Calculated properties

Zn₂Pd₉Nb [P4/mmm] was studied in r²SCAN (remark: metallic, and in good metals electrons carry most of the heat), where its ratio of bulk modulus to shear modulus equals 3.01, its compressional wave velocity equals 4.83 km/s, its shear-wave speed c_s equals 2.32 km/s, its mean sound velocity v_m equals 2.61 km/s, its θ_D equals 316 K and its κ_L,min equals 0.87 W/(m K).

Within r²SCAN, SnPdRhLaAs [P4/nmm] (remark: metallic, and in good metals electrons carry most of the heat) is found to have a ratio of bulk modulus to shear modulus of 3.48, a compressional wave velocity of 4.28 km/s, a shear-wave speed c_s of 1.95 km/s, a mean sound velocity v_m of 2.20 km/s, a θ_D of 238 K and a κ_L,min of 0.60 W/(m K).

Within r²SCAN, BaAu2Zn2 [I4/mmm] (remark: metallic, and in good metals electrons carry most of the heat) is found to have a ratio of bulk modulus to shear modulus of 4.28, a compressional wave velocity of 2.92 km/s, a shear-wave speed c_s of 1.23 km/s, a mean sound velocity v_m of 1.40 km/s, a θ_D of 146 K and a κ_L,min of 0.37 W/(m K).

Within r²SCAN, PrTa3O9 [P21/m] is found to have a ratio of bulk modulus to shear modulus of 1.57, a compressional wave velocity of 5.74 km/s, a shear-wave speed c_s of 3.37 km/s, a mean sound velocity v_m of 3.74 km/s, a θ_D of 473 K and a κ_L,min of 1.3 W/(m K).

C14H20Cl4N2O4U [P-1] was studied in r²SCAN+rVV10, where its ratio of bulk modulus to shear modulus equals 2.45, its compressional wave velocity equals 3.23 km/s, its shear-wave speed c_s equals 1.66 km/s, its mean sound velocity v_m equals 1.86 km/s, its θ_D equals 250 K and its κ_L,min equals 0.74 W/(m K).

BeCaPF [P4/nmm] was studied in r²SCAN, where its ratio of bulk modulus to shear modulus equals 1.61, its compressional wave velocity equals 7.21 km/s, its shear-wave speed c_s equals 4.20 km/s, its mean sound velocity v_m equals 4.66 km/s, its θ_D equals 569 K and its κ_L,min equals 1.5 W/(m K).

NbGd₃O₇ [Cmcm] was studied in r²SCAN, where its ratio of bulk modulus to shear modulus equals 1.71, its compressional wave velocity equals 5.86 km/s, its shear-wave speed c_s equals 3.36 km/s, its mean sound velocity v_m equals 3.73 km/s, its θ_D equals 467 K and its κ_L,min equals 1.2 W/(m K).

Within r²SCAN, AuCoS₂ [P2/c] is found to have a ratio of bulk modulus to shear modulus of 2.31, a compressional wave velocity of 4.79 km/s, a shear-wave speed c_s of 2.51 km/s, a mean sound velocity v_m of 2.81 km/s, a θ_D of 328 K and a κ_L,min of 0.84 W/(m K).

Within r²SCAN+rVV10, AgBSe₂ [C2/c] is found to have a ratio of bulk modulus to shear modulus of 1.80, a compressional wave velocity of 2.85 km/s, a shear-wave speed c_s of 1.61 km/s, a mean sound velocity v_m of 1.79 km/s, a θ_D of 198 K and a κ_L,min of 0.46 W/(m K).

Within r²SCAN, Sc₂CSb [P6₃/mmc] (remark: metallic, and in good metals electrons carry most of the heat) is found to have a ratio of bulk modulus to shear modulus of 1.70, a compressional wave velocity of 6.06 km/s, a shear-wave speed c_s of 3.48 km/s, a mean sound velocity v_m of 3.86 km/s, a θ_D of 439 K and a κ_L,min of 1.1 W/(m K).

GaCuBa₂S₄ [P2₁/m] was studied in r²SCAN, where its ratio of bulk modulus to shear modulus equals 1.92, its compressional wave velocity equals 4.53 km/s, its shear-wave speed c_s equals 2.51 km/s, its mean sound velocity v_m equals 2.80 km/s, its θ_D equals 287 K and its κ_L,min equals 0.63 W/(m K).

Y2Au3Ga2 [C2/m] was studied in r²SCAN (remark: metallic, and in good metals electrons carry most of the heat), where its ratio of bulk modulus to shear modulus equals 2.56, its compressional wave velocity equals 3.81 km/s, its shear-wave speed c_s equals 1.93 km/s, its mean sound velocity v_m equals 2.16 km/s, its θ_D equals 237 K and its κ_L,min equals 0.58 W/(m K).

Within r²SCAN, CoTi₃Hf₃Te₂ [P6̄2m] (remark: metallic, and in good metals electrons carry most of the heat) is found to have a ratio of bulk modulus to shear modulus of 1.93, a compressional wave velocity of 4.73 km/s, a shear-wave speed c_s of 2.62 km/s, a mean sound velocity v_m of 2.92 km/s, a θ_D of 325 K and a κ_L,min of 0.78 W/(m K).

Co₃Ti₂Sc [P4/mmm] was studied in r²SCAN (remark: metallic, and in good metals electrons carry most of the heat), where its ratio of bulk modulus to shear modulus equals 1.65, its compressional wave velocity equals 6.38 km/s, its shear-wave speed c_s equals 3.70 km/s, its mean sound velocity v_m equals 4.10 km/s, its θ_D equals 506 K and its κ_L,min equals 1.3 W/(m K).

IrMgAsO₆ [P3̄1c] was studied in r²SCAN (remark: metallic, and in good metals electrons carry most of the heat), where its ratio of bulk modulus to shear modulus equals 1.89, its compressional wave velocity equals 6.04 km/s, its shear-wave speed c_s equals 3.37 km/s, its mean sound velocity v_m equals 3.75 km/s, its θ_D equals 509 K and its κ_L,min equals 1.5 W/(m K).

CsAlTe3 [P21/c] was studied in r²SCAN+rVV10, where its ratio of bulk modulus to shear modulus equals 2.38, its compressional wave velocity equals 2.13 km/s, its shear-wave speed c_s equals 1.10 km/s, its mean sound velocity v_m equals 1.24 km/s, its θ_D equals 108 K and its κ_L,min equals 0.21 W/(m K).

Within r²SCAN, Y3MgAlS7 [P63] is found to have a ratio of bulk modulus to shear modulus of 1.55, a compressional wave velocity of 5.65 km/s, a shear-wave speed c_s of 3.33 km/s, a mean sound velocity v_m of 3.69 km/s, a θ_D of 398 K and a κ_L,min of 0.90 W/(m K).

Within r²SCAN, Ga₅PdHf [P4/mmm] (remark: metallic, and in good metals electrons carry most of the heat) is found to have a ratio of bulk modulus to shear modulus of 3.08, a compressional wave velocity of 4.19 km/s, a shear-wave speed c_s of 2.00 km/s, a mean sound velocity v_m of 2.25 km/s, a θ_D of 259 K and a κ_L,min of 0.69 W/(m K).

BeCN₂ [I4̄2d] was studied in r²SCAN, where its ratio of bulk modulus to shear modulus equals 2.04, its compressional wave velocity equals 9.29 km/s, its shear-wave speed c_s equals 5.06 km/s, its mean sound velocity v_m equals 5.64 km/s, its θ_D equals 796 K and its κ_L,min equals 2.4 W/(m K).

Zr3Pd5 [P4/mmm] was studied in r²SCAN (remark: metallic, and in good metals electrons carry most of the heat), where its ratio of bulk modulus to shear modulus equals 3.10, its compressional wave velocity equals 4.89 km/s, its shear-wave speed c_s equals 2.32 km/s, its mean sound velocity v_m equals 2.61 km/s, its θ_D equals 300 K and its κ_L,min equals 0.79 W/(m K).

Al₇Ag₂La₂Ca [R3̄m] was studied in r²SCAN (remark: metallic, and in good metals electrons carry most of the heat), where its ratio of bulk modulus to shear modulus equals 1.61, its compressional wave velocity equals 5.31 km/s, its shear-wave speed c_s equals 3.10 km/s, its mean sound velocity v_m equals 3.44 km/s, its θ_D equals 372 K and its κ_L,min equals 0.84 W/(m K).

Within r²SCAN, Ag2Au3In [Cmmm] (remark: metallic, and in good metals electrons carry most of the heat) is found to have a ratio of bulk modulus to shear modulus of 6.73, a compressional wave velocity of 3.14 km/s, a shear-wave speed c_s of 1.10 km/s, a mean sound velocity v_m of 1.26 km/s, a θ_D of 142 K and a κ_L,min of 0.43 W/(m K).

Within r²SCAN, In₃Zn₂Ba₃ [Cmcm] (remark: metallic, and in good metals electrons carry most of the heat) is found to have a ratio of bulk modulus to shear modulus of 1.87, a compressional wave velocity of 3.01 km/s, a shear-wave speed c_s of 1.68 km/s, a mean sound velocity v_m of 1.87 km/s, a θ_D of 174 K and a κ_L,min of 0.35 W/(m K).

Within r²SCAN, Sr8NiAu2 [C2/m] (remark: metallic, and in good metals electrons carry most of the heat) is found to have a ratio of bulk modulus to shear modulus of 2.42, a compressional wave velocity of 2.81 km/s, a shear-wave speed c_s of 1.45 km/s, a mean sound velocity v_m of 1.63 km/s, a θ_D of 140 K and a κ_L,min of 0.27 W/(m K).

Within r²SCAN+rVV10, Rb2CaThSe4 [P2/m] is found to have a ratio of bulk modulus to shear modulus of 1.69, a compressional wave velocity of 3.65 km/s, a shear-wave speed c_s of 2.10 km/s, a mean sound velocity v_m of 2.33 km/s, a θ_D of 218 K and a κ_L,min of 0.43 W/(m K).

Within r²SCAN, YFeRuGe2 [I-4m2] (remark: metallic, and in good metals electrons carry most of the heat) is found to have a ratio of bulk modulus to shear modulus of 2.27, a compressional wave velocity of 5.28 km/s, a shear-wave speed c_s of 2.78 km/s, a mean sound velocity v_m of 3.11 km/s, a θ_D of 360 K and a κ_L,min of 0.91 W/(m K).

Within r²SCAN, Ir₂RhCo [I4̄m2] (remark: metallic, and in good metals electrons carry most of the heat) is found to have a ratio of bulk modulus to shear modulus of 1.78, a compressional wave velocity of 5.54 km/s, a shear-wave speed c_s of 3.14 km/s, a mean sound velocity v_m of 3.49 km/s, a θ_D of 438 K and a κ_L,min of 1.2 W/(m K).

In₂Pt₉Fe [P4/mmm] was studied in r²SCAN (remark: metallic, and in good metals electrons carry most of the heat), where its ratio of bulk modulus to shear modulus equals 3.10, its compressional wave velocity equals 4.25 km/s, its shear-wave speed c_s equals 2.02 km/s, its mean sound velocity v_m equals 2.27 km/s, its θ_D equals 270 K and its κ_L,min equals 0.74 W/(m K).

C₃₄H₃₂CoN₆O₆ [P1̄] was studied in r²SCAN+rVV10, where its ratio of bulk modulus to shear modulus equals 2.48, its compressional wave velocity equals 4.24 km/s, its shear-wave speed c_s equals 2.17 km/s, its mean sound velocity v_m equals 2.43 km/s, its θ_D equals 345 K and its κ_L,min equals 1.1 W/(m K).

Ni₃Ce₂Si₅ [Ibam] was studied in r²SCAN (remark: metallic, and in good metals electrons carry most of the heat), where its ratio of bulk modulus to shear modulus equals 1.54, its compressional wave velocity equals 6.13 km/s, its shear-wave speed c_s equals 3.62 km/s, its mean sound velocity v_m equals 4.01 km/s, its θ_D equals 478 K and its κ_L,min equals 1.2 W/(m K).

C₆H₈Cl₂N₄S₂ [P2₁/c] was studied in r²SCAN+rVV10, where its ratio of bulk modulus to shear modulus equals 2.18, its compressional wave velocity equals 4.00 km/s, its shear-wave speed c_s equals 2.13 km/s, its mean sound velocity v_m equals 2.38 km/s, its θ_D equals 315 K and its κ_L,min equals 0.91 W/(m K).

Al₃FeZn₂O₈ [R3̄m] was studied in r²SCAN+U, where its ratio of bulk modulus to shear modulus equals 2.02, its compressional wave velocity equals 8.38 km/s, its shear-wave speed c_s equals 4.57 km/s, its mean sound velocity v_m equals 5.10 km/s, its θ_D equals 711 K and its κ_L,min equals 2.1 W/(m K).